Q: What does r2SCAN+rVV10 give for RbAtF (I4/mmm, No. 139)?
A: The avg. Bader charge (Rb) is 0.87 e, the avg. Bader charge (At) is -0.02 e and the avg. Bader charge (F) is -0.84 e.

Task: estimate the r²SCAN result for Hf3Zr2Bi2 (C2/m, No. 12).
Answer: avg. Bader charge (Hf) 0.46 e, avg. Bader charge (Zr) 0.73 e and avg. Bader charge (Bi) -1.42 e

Task: estimate the r2SCAN+rVV10 result for C6H16Cl6HfN2S2 (P2_1/c, No. 14).
Answer: avg. Bader charge (N) -1.30 e, avg. Bader charge (H) 0.10 e, avg. Bader charge (Hf) 2.51 e, avg. Bader charge (C) 0.35 e, avg. Bader charge (S) 0.25 e and avg. Bader charge (Cl) -0.69 e

Q: What does r2SCAN+U give for SrMn7O12 (Im-3, No. 204)?
A: The avg. Bader charge (Sr) is 1.61 e, the avg. Bader charge (Mn) is 1.84 e and the avg. Bader charge (O) is -1.21 e.

Task: estimate the r2SCAN+rVV10 result for AuGeTe (P1, No. 1).
Answer: avg. Bader charge (Au) -0.34 e, avg. Bader charge (Ge) 0.40 e and avg. Bader charge (Te) -0.06 e

Task: estimate the r2SCAN+rVV10 result for ordered RbI0.25Br0.75 (I4/mmm, No. 139).
Answer: avg. Bader charge (Rb) 0.83 e, avg. Bader charge (I) -0.80 e and avg. Bader charge (Br) -0.84 e

Task: estimate the r2SCAN+rVV10 result for LiTl3Ce2Se6 (C2/m, No. 12).
Answer: avg. Bader charge (Li) 0.91 e, avg. Bader charge (Tl) 0.56 e, avg. Bader charge (Ce) 1.83 e and avg. Bader charge (Se) -1.04 e

Task: estimate the r²SCAN result for Ti3AuZn2 (P4/mmm, No. 123).
Answer: avg. Bader charge (Ti) 1.11 e, avg. Bader charge (Au) -1.25 e and avg. Bader charge (Zn) -1.04 e

Q: What does r²SCAN give for GdReH9 (P6_3/mmc, No. 194)?
A: The avg. Bader charge (Gd) is 1.90 e, the avg. Bader charge (Re) is 1.12 e and the avg. Bader charge (H) is -0.33 e.

Q: What does r²SCAN give for Sr4Cu2O7 (P2_1/c, No. 14)?
A: The avg. Bader charge (Sr) is 1.58 e, the avg. Bader charge (Cu) is 1.21 e and the avg. Bader charge (O) is -1.25 e.

Task: estimate the r²SCAN result for Ti3Pt2Ga3 (P-62m).
Answer: avg. Bader charge (Ti) 1.40 e, avg. Bader charge (Pt) -1.59 e and avg. Bader charge (Ga) -0.34 e

Task: estimate the r²SCAN result for NaBi(CO3)2 (Pmc21).
Answer: avg. Bader charge (Na) 0.90 e, avg. Bader charge (Bi) 2.12 e, avg. Bader charge (C) 2.35 e and avg. Bader charge (O) -1.29 e